Computed values

YScSi2O7 (C2) by r2SCAN → static dielectric constant ε_0 9.6
As2SeS2 (R-3m) by r2SCAN+rVV10 (remark: has imaginary modes; without LO-TO splitting) → top zone-centre optical mode 327 1/cm